First-principles data

| Compound | Symmetry | Functional | Result |
|---|---|---|---|
| C1 Gd5 Ge3 | P6_3/mcm, No. 193 | r2SCAN | energy above hull 39 meV/atom; cohesive energy 5.14 eV/atom; states at Fermi level 0.63 per eV per atom; unenhanced Sommerfeld coefficient 13.32 mJ/(mol K²); density 8.06 g/cm³ |
| Nb4InC3 | P63/mmc | r2SCAN | energy above hull 0.0 meV/atom; cohesive energy 7.00 eV/atom; states at Fermi level 0.28 per eV per atom; unenhanced Sommerfeld coefficient 5.20 mJ/(mol K²); density 8.02 g/cm³ |
| Au1 N1 Nb2 V1 | P4/mmm, No. 123 | r2SCAN | energy above hull 67 meV/atom; cohesive energy 5.80 eV/atom; states at Fermi level 0.83 per eV per atom; unenhanced Sommerfeld coefficient 9.85 mJ/(mol K²); density 10.26 g/cm³; formation energy with spin-orbit coupling -0.671 eV/atom |
| Ag4InGa2 | Cmmm | r2SCAN | energy above hull 63 meV/atom; cohesive energy 2.76 eV/atom; states at Fermi level 0.32 per eV per atom; unenhanced Sommerfeld coefficient 5.39 mJ/(mol K²); density 8.70 g/cm³ |